Simulation summary

ε-FeSi [P213, No. 198], (110) plane strained biaxially by -4.5% by PBEsol -> absorption index k at 193 nm 2.408